Simulation summary

r²SCAN gives ZrPN3 in C2/c a field gradient Vzz (P) of -4.84 ×10²¹ V/m² and a field gradient's asymmetry (P) of 0.49.
GGA-PBEsol gives Mg2PbGeN4 in Pmn21 (remark: without LO-TO splitting) a top optical phonon of 695 cm⁻¹.
full matrix elements in PBEsol, on HSE06's bands predicts that CuAlS2 in P-42c has an electron mobility from full matrix elements of 590 cm²/(V s).
r2SCAN with hybrid band edges gives the amorphous Ga0.5Y0.5O1.29N0.14–GaN interface (remark: a learned potential made the glass) a hole barrier of 0.637 eV.
r²SCAN predicts that FeCu3 in Cmcm has a net moment of 0.0 μB per atom.
r2SCAN+SOC predicts that mobile electrons in ordered Mg0.25Cd0.25Zn0.5S in I-42m has a Seebeck coefficient at 300 K (doping 1e+18 per cm³) of -298 μV/K, a Seebeck coefficient at 300 K (doping 1e+19 per cm³) of -124 μV/K and a Seebeck coefficient at 300 K (doping 1e+20 per cm³) of -33 μV/K.
optB86b-vdW predicts that Sn2O3 in R-3 has a barrier to sliding of 2.26 meV/Å².
BLYP predicts that Mn2Al3Ga3 in C222 has a density of states within about 0.4 eV of the Fermi level of 0.420 states/eV per atom, a spin polarisation near the Fermi level of 33.76 % and a largest spin moment on one atom of 2.129 μB.